At the r²SCAN level, La2MgPt6B [R-3m] shows an EFG tensor eigenvalue V_zz for La of 5.39 ×10²¹ V/m², a (V_xx − V_yy)/V_zz at the La site of 0.00, a magnitude of C_Q(La) of 26.8 MHz, a highest La NQR frequency of 5.75 MHz, an EFG tensor eigenvalue V_zz for Mg of -3.86 ×10²¹ V/m² and a (V_xx − V_yy)/V_zz at the Mg site of 0.00.

At the r2SCAN+U level, La2NiSnO6 [P21/c] shows an elastic modulus c11 of 262 GPa, an elastic modulus c12 of 123 GPa, an elastic modulus c13 of 121 GPa, an elastic modulus c22 of 217 GPa, an elastic modulus c23 of 110 GPa and an elastic modulus c33 of 247 GPa.

At the r²SCAN level, YMg3Ir [P2_1/m, No. 11] shows a modulus of rigidity of 17.4 GPa, a Young's modulus of 47.5 GPa, a ν of 0.36, a crystal density of 5.36 g/cm^3, a bulk modulus −V(∂P/∂V) of 58.0 GPa and a universal anisotropy of 7.9.

According to r²SCAN, La7Y2 [P-62m] has a free-carrier plasma frequency of 2.01 eV, an RMS Fermi velocity of 2.10 ×10⁵ m/s, a ρλ of 28.2 ×10⁻¹⁶ Ω m², a smallest principal plasma frequency of 1.56 eV, a maximum Drude plasma frequency of 2.69 eV and a resistivity scaling figure of merit ρλ for the best axis of 16.8 ×10⁻¹⁶ Ω m².

At the r²SCAN level, Ag2BeSnS4 [I-4, No. 82] shows an elastic modulus c16 of -0.3 GPa.

At the r²SCAN level, Ca8H2As4O [I4/mmm, No. 139] shows a m*_DOS (electrons) of 1.5 m_e, an electron effective density of states (Nc) at room temperature of 4.7e+19 cm^-3, an E_CB2 − E_CB1 of 0.00 eV, an effective mass of a hole (m*_h) of 0.68 m_e, a DOS effective mass m*_DOS (holes) of 1.4 m_e and an effective valence band density of states (300 K) of 4e+19 cm^-3.

At the r2SCAN+rVV10 level, ZrBi4 [I-42m] shows an EFG tensor eigenvalue V_zz for Zr of -4.17 ×10²¹ V/m², a (V_xx − V_yy)/V_zz at the Zr site of 0.00, a magnitude of C_Q(Zr) of 17.8 MHz, a highest Zr NQR frequency of 5.33 MHz, an EFG tensor eigenvalue V_zz for Bi of -81.2 ×10²¹ V/m² and a (V_xx − V_yy)/V_zz at the Bi site of 0.11.

According to the Boltzmann equation for a metal (on r2SCAN's electron-phonon coupling, with PBEsol's spin-orbit correction), Sc4SbS3 [P6_3/mmc, No. 194] has an electronic mean free path ℓ at room temperature from r²SCAN, with any spin–orbit coupling correction included of 2.7 nm, an intrinsic (phonon-limited) resistivity ρ_e-ph at room temperature (r²SCAN plus SOC correction, if any) of 64.92 μΩ·cm, a line resistivity at 8 nm linewidth and 300 K (square cross-section, r2SCAN with any spin-orbit coupling correction) of 56.5 μΩ·cm, a r2SCAN Drude scattering time τ of electrons at room temperature, including any SOC correction of 6.4 fs, a resistivity anisotropy ρ_max/ρ_min of 6.49 and a ρ_ph(300 K) along the most conductive axis of 46.62 μΩ·cm.

According to r²SCAN, Gd5Ru2O12 [C2/m, No. 12] has an EFG tensor eigenvalue V_zz for Ru of -2.01 ×10²¹ V/m², a (V_xx − V_yy)/V_zz at the Ru site of 0.70, a magnitude of C_Q(Ru) of 22.3 MHz and a highest Ru NQR frequency of 6.21 MHz.

According to HSE, β-cristobalite silicon(IV) oxide [I-42d, No. 122] has a minimum optical phonon frequency ω_min at the Γ point (imaginary modes negative) of 119.8 1/cm.

According to TASK, Au3VSSe3 [R3m, No. 160] has a computed direct band gap of 0.953 eV.

At the r²SCAN level, LaIrZnGe2 [I-4m2, No. 119] shows a number of electrons in occupied 5d states per La atom of 2.3, a normalized first moment of the occupied La 5d projected density of states about E_F of -2.59 eV, a number of electrons in occupied 4f states per La atom of 0.2, a normalized first moment of the occupied La 4f projected density of states about E_F of -1.85 eV, a number of electrons in occupied 5d states per Ir atom of 8.2 and a normalized first moment of the occupied Ir 5d projected density of states about E_F of -2.58 eV.